DFT results

## TbBi2O4Br (P4/mmm), at 300 K
r²SCAN results
size of cubic forces relative to harmonic forces in per cent for classical thermal motion: 15
percentage of the inverse lifetime of heat-carrying phonons due to four-phonon collisions: 11
percentage contribution of tunneling to thermal conductivity: 3

## YbVO4 (I41/amd), at 300 K
r²SCAN results
median phonon mean free path for heat conduction: 17 nm
median phonon group velocity (heat-carrying modes): 2.9 km/s
median τ$_{ph}$ (heat carriers): 6.5 ps

## trigonal PdAuSn$_{2}$ (P-3m1)
r²SCAN results
unscreened Drude plasma energy: 7.03 eV
minimum Drude plasma frequency over polarization directions: 6.39 eV
energy of the lowest plasmon mode: 12.63 eV
localised surface plasmon Q factor (−ε$_{1}$/ε$_{2}$) for 633 nm light: 0.77
solar absorptance at zero transmittance: 27 %
fraction of daylight transmitted by a 10-nm-thick film: 21 %

## Y2NiRu (P4/mmm)
r²SCAN results
slope of ln(magnetic moment) vs. ln(volume): 4.71
bulk modulus of elasticity: 101 GPa

## rhombohedral ordered ZnTe$_{0.25}$Se$_{0.75}$ (R3m), holes
HSE06 + SOC results
thermoelectric power at 900 K and a carrier density of 1e+18 cm⁻³: 516 uV/K
thermoelectric power at 900 K and a carrier density of 1e+19 cm⁻³: 318 uV/K
thermoelectric power at 900 K and a carrier density of 1e+20 cm⁻³: 130 uV/K

## 4H-SiC, B-Mg pair ($\mathrm{B_{C}}$–$\mathrm{Mg_{Si}}$)
HSE06 results
remark: B_C–Mg_Si can rearrange into a lower defect
E$_{b}$ ($\mathrm{B_{C}}^{-}$ + $\mathrm{Mg_{Si}}^{0}$ -> ($\mathrm{B_{C}}$-$\mathrm{Mg_{Si}}$)$^{-}$, > 0 is attractive): 1.32 eV
E$_{b}$ ($\mathrm{B_{C}}^{-}$ + $\mathrm{Mg_{Si}}^{-}$ -> ($\mathrm{B_{C}}$-$\mathrm{Mg_{Si}}$)$^{2-}$, > 0 is attractive): 0.14 eV
E$_{b}$ ($\mathrm{B_{C}}^{-}$ + $\mathrm{Mg_{Si}}^{2-}$ -> ($\mathrm{B_{C}}$-$\mathrm{Mg_{Si}}$)$^{3-}$, > 0 is attractive): -1.76 eV

## monoclinic HfO$_{2}$ (P2$_{1}$/c), Mg-N pair ($\mathrm{Mg_{Hf}}$–$\mathrm{N_{O}}$)
r²SCAN results
ΔE relative to the closest pair (lowest found, q = -3, d = 4.6 Å): -0.40 eV
ΔE relative to the closest pair (lowest found, q = -3, d = 4.92 Å): -0.45 eV

## LaAsS3 (Pna21)
r²SCAN results
occupation n_5d per La atom: 1.6
occupation n_4f per La atom: 0.2
normalized first moment of the occupied La 4f projected density of states about the VBM: -2.09 eV
occupation n_4s per As atom: 1.8
normalized first moment of the occupied As 4s projected density of states about the VBM: -10.34 eV
occupation n_4p per As atom: 2.6

## CaGeO2S (P4mm)
MACE-MPA-0 (machine-learned potential) results
remark: without LO-TO splitting
maximum zone-center phonon frequency (no LO-TO splitting): 485 cm-1

## CUBICON-type Na$_{3}$VP$_{3}$O$_{9}$N
r2SCAN+U results
average QTAIM atomic volume of Na: 9.2 Å3
average QTAIM atomic volume of V: 7.8 Å3
average QTAIM atomic volume of P: 3.0 Å3
average QTAIM atomic volume of O: 16.7 Å3
average QTAIM atomic volume of N: 14.6 Å3

## rhombohedral Sc$_{2}$Pd$_{4}$CuSn (R-3m)
r²SCAN results
remark: metallic, and in good metals electrons carry most of the heat
B/G ratio: 5.87
P-wave velocity V$_{P}$: 4.39 km/s
shear wave velocity: 1.64 km/s
mean sound velocity v$_{m}$: 1.86 km/s
Debye temperature T$_{D}$: 218 K
minimum lattice contribution to the thermal conductivity: 0.66 W m-1 K-1

## tetragonal CrRhSnO$_{6}$ (P4$_{2}$nm)
r2SCAN+U results
elastic constant C$_{11}$: 272 GPa
elastic constant C$_{12}$: 203 GPa
elastic constant C$_{13}$: 159 GPa
elastic constant C$_{33}$: 458 GPa
elastic constant C$_{44}$: 112 GPa
elastic constant C$_{66}$: 211 GPa

## Ni5GeO4(BO3)2 (Pmc21)
r2SCAN+U shifted to the HSE06 gap results
real part of the refractive index for E ∥ a at 589 nm: 2.00
refractive index at 589 nm for light polarized along b: 2.08
refractive index along the c axis at 589 nm: 2.03

## monoclinic Nd$_{2}$NI$_{3}$ (C2/m), (20-1) surface
band alignment in G0W0 (on r2SCAN's bands) results
remark: 4f levels left out
surface G0W0 ionization potential: 6.81 eV
E$_{vac}$ − E$_{CBM}$ (G0W0, most stable face): 4.37 eV

## tetragonal CoZnGe (P4/nmm)
r²SCAN results
remark: metallic, and in good metals electrons carry most of the heat
B/G ratio: 2.20
P-wave velocity V$_{P}$: 5.19 km/s
shear wave velocity: 2.76 km/s
mean sound velocity v$_{m}$: 3.09 km/s
Debye temperature T$_{D}$: 384 K
minimum lattice contribution to the thermal conductivity: 1.0 W m-1 K-1

## tetragonal MgIn$_{5}$Ga$_{2}$ (I4/mmm)
r²SCAN results
occupation n_5s per In atom: 1.3
occupied In 5s band centre relative to E$_{F}$: -4.86 eV
occupation n_5p per In atom: 1.9
occupied In 5p band centre relative to E$_{F}$: -3.56 eV
occupation n_4s per Ga atom: 1.4
occupied Ga 4s band centre relative to E$_{F}$: -4.96 eV

## tetragonal Hf$_{2}$Ir$_{2}$Co$_{2}$InPb (P-4m2)
TPSS results
density of states N(E) averaged over approximately E$_{F}$ ± 0.2 eV: 0.264 states/eV per atom
spin polarization near the Fermi level: 94.04 %
largest single-site spin moment (m$_{max}$): 1.327 μB

## rhombohedral LaYBiAs (R3m)
r2SCAN+rVV10 results
occupation n_6p per Bi atom: 3.8
occupied Bi 6p band centre relative to E$_{F}$: -1.75 eV
occupation n_4s per As atom: 1.5
occupied As 4s band centre relative to E$_{F}$: -10.27 eV
occupation n_4p per As atom: 3.9
occupied As 4p band centre relative to E$_{F}$: -2.32 eV

## cubic ordered Zn$_{0.25}$Hg$_{0.75}$S (P-43m)
SCAN+rVV10 results
V/N: 23.8 A^3/atom

## tetragonal Y$_{2}$TaPt$_{9}$ (P4/mmm)
r²SCAN results
unscreened Drude plasma energy: 3.20 eV
energy of the lowest plasmon mode: 13.08 eV
solar absorptance at zero transmittance: 44 %
fraction of daylight transmitted by a 10-nm-thick film: 10 %
spectral width of the indefinite-permittivity range: 0.00 eV
mean interband ε″ (800–2500 nm): 18

## FePaOsO6 (C2/c)
r2SCAN+U results
convex hull distance ΔE$_{hull}$: 156 meV/atom
theoretical density: 8.49 g/cm3
spin-orbit-corrected formation energy per atom: -2.253 eV atom⁻¹

## monoclinic Ca$_{2}$PtZn$_{2}$ (C2/m)
r²SCAN results
spectral width of the indefinite-permittivity range: 0.00 eV
mean interband ε″ (800–2500 nm): 36

## tetragonal Hf$_{2}$NiZnN (P4/nmm)
r²SCAN results
Hf 5d projected DOS at the Fermi level (states/eV per Hf atom): 0.50
Ni 3d projected DOS at the Fermi level (states/eV per Ni atom): 0.33
Zn 3d projected DOS at the Fermi level (states/eV per Zn atom): 0.010
N 2p projected DOS at the Fermi level (states/eV per N atom): 0.086

## monoclinic Na$_{8}$Fe$_{2}$O$_{7}$ (P2$_{1}$/c)
r2SCAN+U results
Fe–O nearest-neighbor distance: 1.87 Å
Na–O nearest-neighbor distance: 2.20 Å